{"formula": "cesium platinum iodide (Cs3PtI)", "sg": "P-6m2", "xc": "r²SCAN+rVV10", "magnetic moment [μB/formula unit]": 0.00}
{"formula": "intermetallic CoAl5", "sg": "P-3m1", "xc": "DFT (r2SCAN)", "remark": "another spin order may be lower", "magnetic moment [μB/formula unit]": 0.77}
{"formula": "rubidium lithium chromium iodide (Rb2LiCrI6)", "sg": "P-3m1", "xc": "AM05", "remark": "other calculations of this phase find no net moment", "magnetic moment [μB/formula unit]": 3.0}
{"formula": "LiBF4", "sg": "P-43m", "xc": "DFT-PBE", "magnetic moment [μB/formula unit]": 0.00}
{"formula": "La2SbCl2", "sg": "R-3m", "xc": "vdW-DF3-opt2", "magnetic moment [μB/formula unit]": 0.00}
{"formula": "L12 Mn3Ir", "sg": "Pm-3m", "xc": "DFT (r2SCAN)", "magnetic moment [μB/formula unit]": 3.70}
{"formula": "lead iron niobium oxide (Pb2FeNbO6)", "sg": "P4/mmm", "xc": "DFT-PBEsol", "remark": "another spin order may be lower", "magnetic moment [μB/formula unit]": 3.46}
{"formula": "lutetium iron oxide (LuFe2O4)", "sg": "Pm", "xc": "r²SCAN+U", "magnetic moment [μB/formula unit]": 0.00}
{"formula": "CaCu3Mn3RuO12", "sg": "R-3", "xc": "r²SCAN+U", "magnetic moment [μB/formula unit]": 9.64}
{"formula": "Cu12OsO4(PO4)3", "sg": "P1", "xc": "DFT (r2SCAN)", "remark": "the magnetic order is undecided", "magnetic moment [μB/formula unit]": 1.00}
{"formula": "rubidium aluminum oxide (Rb3AlO3)", "sg": "C2/m", "xc": "r²SCAN+rVV10", "magnetic moment [μB/formula unit]": 0.00}
{"formula": "Ni16GeP5", "sg": "P-1", "xc": "DFT (r2SCAN)", "magnetic moment [μB/formula unit]": 0.00}
{"formula": "Cu3VTe4", "sg": "P3m1", "xc": "r²SCAN+rVV10", "magnetic moment [μB/formula unit]": 0.00}
{"formula": "intermetallic CoIrPt8", "sg": "P4/m", "xc": "HSEsol", "remark": "another spin order may be lower", "magnetic moment [μB/formula unit]": 5.13}
{"formula": "ThMn2Si2", "sg": "I4/mmm", "xc": "DFT (LDA)", "remark": "not the ground state", "magnetic moment [μB/formula unit]": 3.02}
{"formula": "thallium iron fluoride (Tl2FeF4)", "sg": "P4_122", "xc": "DFT (r2SCAN)", "magnetic moment [μB/formula unit]": 0.00}
{"formula": "NaMn2SbTe", "sg": "I4_1md", "xc": "DFT (r2SCAN)", "magnetic moment [μB/formula unit]": 0.00}
{"formula": "intermetallic Fe2MnAl", "sg": "Fm-3m", "xc": "DFT (r2SCAN)", "magnetic moment [μB/formula unit]": 7.6}
{"formula": "scandium tantalum carbide (ScTaC2)", "sg": "C2/m", "xc": "DFT (r2SCAN)", "magnetic moment [μB/formula unit]": 0.00}
{"formula": "sodium copper vanadium oxide (Na8Cu3V2O10)", "sg": "Cm", "xc": "PBE+U", "remark": "another spin order may be lower", "magnetic moment [μB/formula unit]": 6.99}
{"formula": "Mg3ZnV2O8", "sg": "R-3m", "xc": "TASK", "remark": "another spin order may be lower", "magnetic moment [μB/formula unit]": 2.00}
{"formula": "magnesium iridium technetium oxide (Mg2IrTcO6)", "sg": "P2_1/c", "xc": "DFT (r2SCAN)", "magnetic moment [μB/formula unit]": 0.00}
{"formula": "Ca4Al2Mn2O11", "sg": "P4/mmm", "xc": "DFT-PBE", "remark": "not the ground state", "magnetic moment [μB/formula unit]": 6.01}
{"formula": "Pb2Bi", "sg": "Immm", "xc": "DFT (r2SCAN)", "magnetic moment [μB/formula unit]": 0.00}